r²SCAN+rVV10 predicts that NiWO4 (120) (P2/c) covered by Ru (0001) (P6_3/mmc) has a shortest nearest-neighbour distance across the interface of 2.11 Å and an interface dipole barrier of -0.21 eV.

DFT-HSE06 gives Zn2TeSe [Cm] a high-frequency dielectric constant of 6.76, a refraction index of 2.60, an optical anisotropy Δn of 0.006, a below-bandgap Fresnel reflectance of 0.197 and an electronic polarizability αe of 15.8 Å³ per formula unit.

DFT-r2SCAN gives a self-trapped hole in Mg2GeSiN4 [Pmn21] a self-trapping energy EST of 0.25 eV, an Et − Ev of 0.79 eV and a strain energy of the distorted lattice of 0.54 eV.

DFT-r2SCAN gives Pd6Ag5S [Immm] a DOS(EF) of 0.33 per eV per atom.